Computed values

Task: estimate the r2SCAN meta-GGA result for BaCaCdSb2 (Cmc21).
Answer: unit-cell volume (Z = 4) 669.2 Å³ and volume per atom 33.46 Å³

Q: What does r²SCAN+rVV10 give for orthorhombic CaCuO2Br (Cmcm, no. 63)?
A: The unit-cell volume is 337.4 Å³, the number of formula units Z is 4 and the volume per atom is 16.87 Å³.

Task: estimate the r2SCAN meta-GGA result for α-Ta5Si3 (I4/mcm, no. 140).
Answer: unit-cell volume 505.6 Å³ and number of atoms in the cell 32

Q: What does DFT (PBEsol) give for orthorhombic SrTiO3 (Amm2, no. 38)?
A: The unit-cell volume is 118.7 Å³, the number of formula units Z is 2 and the volume per atom is 11.87 Å³.

Task: estimate the PET-MAD-S 1.6 (machine-learned potential) result for Li2Co3SbO8 (R-3m).
Answer: unit-cell volume (hexagonal axes, Z = 3) 404.1 Å³ and volume per atom 9.622 Å³

Q: What does MACE-MPA-0 (machine-learned potential) give for Cs3NbO8 (I-42m)?
A: The unit-cell volume is 480.0 Å³, the number of formula units Z is 2 and the volume per atom is 20.00 Å³.

Task: estimate the HSEsol result for MgAl2Se4 (P3m1).
Answer: unit-cell volume 648.8 Å³ and number of formula units Z 4

Q: What does r²SCAN+rVV10 give for rhombohedral Y2CI2 (R-3m, no. 166)?
A: The unit-cell volume (hexagonal axes) is 404.2 Å³ and the number of atoms in the cell is 15.

Q: What does DFT (PBEsol) give for TiNbN2 (R-3m)?
A: The unit-cell volume (hexagonal axes) is 118.8 Å³, the number of atoms in the cell is 12 and the volume per atom is 9.900 Å³.

Q: What does r²SCAN+rVV10 give for Rb2HoBiS4 (P2/m)?
A: The unit-cell volume is 219.7 Å³ and the number of formula units Z is 1.

Task: estimate the r2SCAN meta-GGA result for tetragonal K2CoMnS4 (I-4, no. 82).
Answer: unit-cell volume 386.4 Å³ and number of formula units Z 2

Task: estimate the r2SCAN meta-GGA result for hexagonal La2AgAl3 (P6/mmm, no. 191).
Answer: unit-cell volume (12 atoms) 296.8 Å³ and volume per atom 24.73 Å³

Q: What does SevenNet-l3i5 (machine-learned potential) give for Ag2MnSnSe4 (I-42m)?
A: The unit-cell volume (Z = 2) is 443.5 Å³ and the volume per atom is 27.72 Å³.

Task: estimate the r2SCAN meta-GGA result for CoNiAgCu (Pmm2).
Answer: unit-cell volume (Z = 1) 50.79 Å³

Q: What does SevenNet-l3i5 (machine-learned potential) give for TaTi3Si4 (Pmmm)?
A: The unit-cell volume (Z = 1) is 121.0 Å³.

Q: What does r2SCAN meta-GGA give for hexagonal ThAu2 (P6/mmm, no. 191)?
A: The unit-cell volume is 68.37 Å³ and the number of atoms in the cell is 3.

Task: estimate the PET-MAD-S 1.6 (machine-learned potential) result for orthorhombic Rh2Zr3Cd (Fmmm, no. 69) (remark: doubtful: it relaxed to a cell whose proportions differ from the given one's by over 8%).
Answer: unit-cell volume 512.6 Å³ and number of formula units Z 4

Task: estimate the vdW-DF2 result for orthorhombic Mg3CdO4 (Pmmm, no. 47).
Answer: unit-cell volume (8 atoms) 89.07 Å³ and volume per atom 11.13 Å³

Task: estimate the r²SCAN+rVV10 result for ThCr2Si2-type SrCo2P2.
Answer: unit-cell volume (10 atoms) 162.6 Å³ and volume per atom 16.26 Å³

Task: estimate the vdW-DF-cx result for rhombohedral WTe2 (R3m, no. 160).
Answer: unit-cell volume (hexagonal axes, 9 atoms) 229.5 Å³

Task: estimate the r²SCAN+rVV10 result for Ag6BiO8 (Fm-3m).
Answer: unit-cell volume 1001 Å³, number of atoms in the cell 60 and volume per atom 16.69 Å³

Q: What does r2SCAN meta-GGA give for Sc3SnB (Pm-3m)?
A: The unit-cell volume (Z = 1) is 100.3 Å³.

Task: estimate the r²SCAN+rVV10 result for orthorhombic Tl2CaSe2 (Ibam, no. 72).
Answer: unit-cell volume 629.2 Å³, number of formula units Z 4 and volume per atom 31.46 Å³

Q: What does BEEF-vdW give for rhombohedral Co4Ni2Al9 (R3, no. 146)?
A: The unit-cell volume (hexagonal axes) is 621.7 Å³ and the number of formula units Z is 3.

Q: What does r2SCAN meta-GGA give for α-LiAlO2?
A: The unit-cell volume (hexagonal axes, 12 atoms) is 96.24 Å³ and the volume per atom is 8.020 Å³.

Task: estimate the DFT (PBEsol) result for trigonal Ti6N2O (P-31m, no. 162).
Answer: unit-cell volume (Z = 1) 108.2 Å³

Q: What does DFT (PBEsol) give for monoclinic LiCo2AlO4 (C2/m, no. 12)?
A: The unit-cell volume (16 atoms) is 134.7 Å³.

Q: What does PET-OMat-S (machine-learned potential) give for AgCu7O4 (C2/m)?
A: The unit-cell volume (24 atoms) is 330.1 Å³.

Q: What does GFN1-xTB (tight binding) give for orthorhombic CoNi2Si6 (Immm, no. 71)?
A: The unit-cell volume (Z = 2) is 259.0 Å³.

Q: What does r²SCAN+rVV10 give for IrTeI (Pmmn)?
A: The unit-cell volume (Z = 2) is 171.3 Å³.

Task: estimate the rev-vdW-DF2 result for orthorhombic MoSnTe4 (Cmc21, no. 36).
Answer: unit-cell volume 685.3 Å³, number of atoms in the cell 24 and volume per atom 28.55 Å³

Task: estimate the DFT (PBEsol) result for MnNiAl2 (P4/mmm).
Answer: unit-cell volume 48.68 Å³ and number of formula units Z 1